First-principles data

[r²SCAN] rhombohedral Cu-Ni-Sn compound Cu2Ni3Sn2 (R-3m): volume of the conventional unit cell (hexagonal axes, 21 atoms) = 290.0 Å³
[r²SCAN] monoclinic Ca-Ir-In-Al compound Ca2Ir2InAl3 (Cm): unit cell volume = 329.3 Å³, number of formula units Z = 2, volume per atom = 20.58 Å³
[r2SCAN+rVV10] tetragonal strontium lanthanum telluride (SrLa4Te5) (I4/m): volume of the unit cell = 683.4 Å³, number of atoms in the cell = 20, volume per atom = 34.17 Å³
[vdW-DF-cx] monoclinic Tb2Cl5F (Pm): unit cell volume (8 atoms) = 178.3 Å³
[rev-vdW-DF2] HfPt2S2Se4 (Cm): unit cell volume = 390.3 Å³, number of formula units Z = 2, volume per atom = 21.68 Å³
[r²SCAN] orthorhombic BeGeN2 (Pmc2_1): volume of the conventional unit cell = 73.44 Å³, number of atoms in the cell = 8
[r2SCANh] ilmenite-type zinc metatitanate: unit cell volume (hexagonal axes, 30 atoms) = 306.9 Å³
[PET-MAD-S 1.6 (machine-learned potential)] tetragonal hafnium silver arsenide (Hf2AgAs4) (P-4m2): unit cell volume (Z = 1) = 137.6 Å³
[r²SCAN] tetragonal InGaB2N4 (I-42m): unit-cell volume = 147.6 Å³, number of atoms in the cell = 16
[r2SCAN+rVV10] Cu4Al20TeS31 (P1): unit cell volume = 1144 Å³, number of formula units Z = 1
[r²SCAN] hexagonal zirconium lead nitride (Zr2PbN) (P6_3/mmc): unit cell volume = 143.3 Å³, number of formula units Z = 2, volume per atom = 17.91 Å³
[r2SCAN+rVV10] tetragonal Nd-Th compound Nd8Th (I4/mmm): unit cell volume = 619.9 Å³, number of formula units Z = 2
[HSE06] cubic Mn4FeRu3Ni4Ga4 (P-43m) (remark: doubtful): unit cell volume = 212.6 Å³, number of formula units Z = 1, volume per atom = 13.29 Å³
[LDA] PbGeTe4 (I422): unit cell volume (12 atoms) = 351.9 Å³
[r2SCAN+rVV10] monoclinic vanadium(V) fluoride (P2_1): unit cell volume = 307.9 Å³, number of formula units Z = 4
[r2SCAN+rVV10] W3RhP2 (Imm2): cell volume = 350.9 Å³, number of formula units Z = 4, volume per atom = 14.62 Å³
[r²SCAN] RbAgSnBi2 (P3m1): unit-cell volume (Z = 16) = 2844 Å³, volume per atom = 35.55 Å³
[r2SCAN+rVV10] trigonal Sr2AgHgSnSb (P3m1): volume of the conventional unit cell = 173.6 Å³, number of atoms in the cell = 6
[rev-vdW-DF2] Heusler Rh2MnGe (Fm-3m): unit cell volume (16 atoms) = 219.0 Å³, volume per atom = 13.69 Å³
[r²SCAN] monoclinic cerium palladium arsenide (CePd3As2) (C2/m): cell volume (Z = 6) = 660.6 Å³
[r2SCAN+D3(BJ)] LiYCl4 (C2/m): volume of the conventional unit cell (Z = 2) = 298.7 Å³
[r²SCAN] TaMo2Si2C5 (P3m1): volume of the unit cell (Z = 1) = 120.6 Å³
[GGA-PBE] cubic Zn4TeS3 (P-43m): unit cell volume = 178.6 Å³, number of atoms in the cell = 8, volume per atom = 22.32 Å³
[HSEsol] CsBiHgS3 (Cmcm): volume of the unit cell = 691.0 Å³, number of formula units Z = 4, volume per atom = 28.79 Å³
[GGA-PBEsol] rhombohedral MgZn4S3Se2 (R3m): volume of the conventional unit cell (hexagonal axes, 30 atoms) = 632.2 Å³
[PET-OMat-S (machine-learned potential)] Mg3ZnSe2Te2 (R3m): volume of the conventional unit cell (hexagonal axes) = 706.8 Å³, number of atoms in the cell = 24, volume per atom = 29.45 Å³
[r2SCAN+U] triclinic silver cobalt fluoride (AgCoF4) (P-1): volume of the conventional unit cell (12 atoms) = 163.7 Å³
[r²SCAN] tetragonal indium(II) selenide (I4/mcm): cell volume (Z = 8) = 453.1 Å³, volume per atom = 28.32 Å³
[r2SCAN+rVV10] monoclinic Zn2GaTe2Cl3 (C2): unit cell volume = 449.1 Å³, number of formula units Z = 2
[PET-OMat-S (machine-learned potential)] tetragonal Ca-Cu-Ag compound Ca10CuAg (I4/mmm): conventional cell volume = 860.1 Å³, number of formula units Z = 2, volume per atom = 35.84 Å³
[PBE+U] monoclinic iron nickel tungsten oxide (FeNiW2O8) (C2/m): cell volume V (48 atoms) = 638.9 Å³, volume per atom = 13.31 Å³
[r²SCAN] antiferroelectric orthorhombic lead hafnium oxide: unit-cell volume = 562.8 Å³, number of atoms in the cell = 40